Simulation summary

## Cr₂TiS₄ [Cm, no. 8]
DFT (r2SCAN) results
electron density of states mass: 7.0 m_e
effective density of conduction states at 300 K: 4.6e+20 per cm³
distance to the next conduction band of its spin: 0.07 eV
hole mass: 0.89 m_e
hole density of states mass: 0.90 m_e
effective density of valence states at 300 K: 2.1e+19 per cm³

## Rb₂PbNiCl₆ [Fm3̄m, no. 225]
r²SCAN+U+rVV10 results
electron density of states mass: 9.4 m_e
effective density of conduction states at 300 K: 7.2e+20 per cm³
distance to the next conduction band of its spin: 0.00 eV
hole mass: 0.84 m_e
hole density of states mass: 1.7 m_e
effective density of valence states at 300 K: 5.5e+19 per cm³

## Cs₄KPu₃O₁₂ [Immm, no. 71]
DFT (r2SCAN) results
electron density of states mass: 1.8 m_e
effective density of conduction states at 300 K: 6.1e+19 per cm³
distance to the next conduction band of its spin: 0.27 eV
distance to the conduction bottom of the other spin: 0.40 eV
hole mass: 5.4 m_e
hole density of states mass: 5.0 m_e

## Rb₂PbThSe₄ [P2/m, no. 10]
r²SCAN+rVV10 results
electron density of states mass: 1.3 m_e
effective density of conduction states at 300 K: 3.6e+19 per cm³
distance to the next conduction band: 0.49 eV
hole mass: 0.78 m_e
hole density of states mass: 0.92 m_e
effective density of valence states at 300 K: 2.2e+19 per cm³

## KSnF₅ [C2/c, no. 15]
DFT (r2SCAN) results
electron density of states mass: 0.82 m_e
effective density of conduction states at 300 K: 1.8e+19 per cm³
distance to the next conduction band: 2.05 eV
hole mass: 37 m_e
hole density of states mass: 21 m_e
effective density of valence states at 300 K: 2.3e+21 per cm³

## Y3MgAlS7 [P63]
DFT (r2SCAN) results
electron density of states mass: 4.0 m_e
effective density of conduction states at 300 K: 2e+20 per cm³
distance to the next conduction band: 0.00 eV
hole mass: 1.1 m_e
hole density of states mass: 1.6 m_e
effective density of valence states at 300 K: 5.1e+19 per cm³

## Tl₃Sc₂PuS₆ [C2/m, no. 12]
DFT (r2SCAN) results
electron density of states mass: 15 m_e
effective density of conduction states at 300 K: 1.4e+21 per cm³
distance to the next conduction band of its spin: 0.00 eV
hole density of states mass: 16 m_e
effective density of valence states at 300 K: 1.6e+21 per cm³
distance to the next valence band of its spin: 0.14 eV

## Ba2SrCr2O8 [P1]
r²SCAN+U results
electron density of states mass: 9.0 m_e
effective density of conduction states at 300 K: 6.7e+20 per cm³
distance to the next conduction band of its spin: 0.01 eV
distance to the conduction bottom of the other spin: 0.86 eV
hole mass: 9.2 m_e
hole density of states mass: 5.4 m_e

## CdThF₆ [Fm3̄m, no. 225]
DFT (r2SCAN) results
electron density of states mass: 0.74 m_e
effective density of conduction states at 300 K: 1.6e+19 per cm³
distance to the next conduction band: 0.73 eV
hole mass: 1.2 m_e
hole density of states mass: 11 m_e
effective density of valence states at 300 K: 8.9e+20 per cm³

## ZrBr₂ (zirconium dibromide) [R3m, no. 160]
r²SCAN+rVV10 results
electron density of states mass: 2.2 m_e
effective density of conduction states at 300 K: 8.3e+19 per cm³
distance to the next conduction band: 0.71 eV
hole mass: 0.68 m_e
hole density of states mass: 3.1 m_e
effective density of valence states at 300 K: 1.4e+20 per cm³

## KLiSnCl₆ [P3̄1c, no. 163]
r²SCAN+rVV10 results
electron density of states mass: 1.6 m_e
effective density of conduction states at 300 K: 5e+19 per cm³
distance to the next conduction band: 0.00 eV
hole mass: 12 m_e
hole density of states mass: 23 m_e
effective density of valence states at 300 K: 2.8e+21 per cm³

## Cs2Tl2TeSe2 [C2/m]
r²SCAN+rVV10 results
electron density of states mass: 1.1 m_e
effective density of conduction states at 300 K: 3e+19 per cm³
distance to the next conduction band: 1.63 eV
hole mass: 0.97 m_e
hole density of states mass: 3.1 m_e
effective density of valence states at 300 K: 1.4e+20 per cm³

## Ga₂TeSeS [Cc, no. 9]
r²SCAN+rVV10 results
electron density of states mass: 0.20 m_e
effective density of conduction states at 300 K: 2.2e+18 per cm³
distance to the next conduction band: 0.36 eV
hole mass: 0.93 m_e
hole density of states mass: 1.7 m_e
effective density of valence states at 300 K: 5.5e+19 per cm³

## Fe2P2O7 [P21/c]
r²SCAN+U results
electron density of states mass: 15 m_e
effective density of conduction states at 300 K: 1.4e+21 per cm³
distance to the next conduction band of its spin: 0.00 eV
hole mass: 42 m_e
hole density of states mass: 29 m_e
effective density of valence states at 300 K: 3.9e+21 per cm³

## CsZnScS₃ [Cmcm, no. 63]
r²SCAN+rVV10 results
electron density of states mass: 3.0 m_e
effective density of conduction states at 300 K: 1.3e+20 per cm³
distance to the next conduction band: 0.09 eV
hole mass: 0.77 m_e
hole density of states mass: 1.4 m_e
effective density of valence states at 300 K: 4e+19 per cm³

## ZnAl2GeN4 [I-42m]
DFT (r2SCAN) results
electron density of states mass: 0.28 m_e
effective density of conduction states at 300 K: 3.7e+18 per cm³
distance to the next conduction band: 0.72 eV
hole mass: 1.2 m_e
hole density of states mass: 3.4 m_e
effective density of valence states at 300 K: 1.6e+20 per cm³